DFT results

r2SCAN gives BaSrZr2O6 in Pmm2 a cell volume V (10 atoms) of 145.9 Å³.
r2SCAN+rVV10 gives Ca6Sn2NCl in Fm-3m a cell volume V of 1027 Å³ and a number of atoms in the cell of 40.
PBEsol predicts that Sr2TiNbO6 in Fm-3m has a cell volume of 496.0 Å³ and a number of atoms in the cell of 40.
r2SCAN gives Cs2RbCa2VMo2O12 in C2/c a volume of the conventional unit cell of 1559 Å³ and a number of formula units Z of 4.
rVV10 predicts that ZrSe2S6 in C2/m has a unit cell volume (18 atoms) of 410.1 Å³.
PBEsol gives GaAlP2 in R3m a unit cell volume (hexagonal axes) of 243.5 Å³, a number of atoms in the cell of 12 and a volume per atom of 20.29 Å³.
CAM-B3LYP gives ordered Mg0.25Cd0.25Zn0.5Se0.5S0.5 in C2 a unit cell volume (16 atoms) of 377.2 Å³.
r2SCAN predicts that BaGaGeH in P3m1 has a unit-cell volume of 85.69 Å³ and a number of atoms in the cell of 4.
MACE-MPA-0+D3(BJ) (machine-learned potential) gives KNaTa2O6 in R3 a cell volume (hexagonal axes) of 424.8 Å³ and a number of formula units Z of 3.
MACE-MPA-0 (machine-learned potential) predicts that Sn2ZrTiO6 in P4mm (remark: doubtful: it relaxed to a cell whose proportions differ from the given one's by over 8%) has a cell volume V of 151.2 Å³, a number of formula units Z of 1 and a volume per atom of 15.12 Å³.
r2SCAN+U predicts that Ba2CuZnMn2F14 in C2/c has a unit cell volume (Z = 4) of 1048 Å³.
PBEsol predicts that Ga4Sb3P in P-43m has a conventional cell volume of 209.8 Å³, a number of formula units Z of 1 and a volume per atom of 26.23 Å³.
GFN1-xTB (tight binding) gives BeCu2I4 in I-42m a volume of the conventional unit cell of 426.5 Å³ and a number of formula units Z of 2.
r2SCAN+rVV10 predicts that C26H20N6O12 in P-1 has a volume of the unit cell (Z = 1) of 611.2 Å³.
PBEsol+SOC predicts that TiGeO4 in I4_1/a has a cell volume (24 atoms) of 225.4 Å³.
PBEsol gives CrRh2Co in I4/mmm (remark: doubtful) a cell volume (8 atoms) of 98.07 Å³.
LDA predicts that Mg7Sb in P-6m2 has a volume of the unit cell (8 atoms) of 173.9 Å³.
r2SCAN gives Nb4C3N in P4/mmm a unit cell volume of 89.01 Å³ and a number of formula units Z of 1.
r2SCAN gives MnPt15Cu4 in P4/mmm a unit cell volume (Z = 1) of 290.6 Å³.
PBEsol gives ordered Mg0.25Hg0.75Se in Pc a cell volume V of 452.7 Å³ and a number of atoms in the cell of 16.
PBEsol predicts that ordered Cd0.2Zn0.8S in R3m has a cell volume V (hexagonal axes, 30 atoms) of 608.1 Å³ and a volume per atom of 20.27 Å³.
PBEsol+D3(BJ) predicts that CsRbMg2Sb2 in P4mm has a conventional cell volume of 194.9 Å³, a number of formula units Z of 1 and a volume per atom of 32.49 Å³.
r2SCAN+U gives FeVO3 in P-1 a conventional cell volume of 110.7 Å³ and a number of atoms in the cell of 10.
HISS+SOC predicts that In2GaAlAs4 in I-4 has a volume of the conventional unit cell (16 atoms) of 400.3 Å³.